Simulation summary

Cu2As in P4/nmm, no. 129 was studied in DFT (r2SCAN), where its unit cell volume equals 83.88 Å³ and its number of atoms in the cell equals 6. Within DFT (PBEsol), MgZn5S4Te2 in R3, no. 146 is found to have a unit cell volume (hexagonal axes) of 812.6 Å³, a number of formula units Z of 3 and a volume per atom of 22.57 Å³. NbTaSi2 in Pmm2 was studied in DFT (PBEsol), where its unit cell volume equals 62.54 Å³ and its number of formula units Z equals 1. CsN3 in P4/mmm, no. 123 was studied in PET-MAD-S 1.6 (machine-learned potential), where its unit cell volume (4 atoms) equals 91.49 Å³.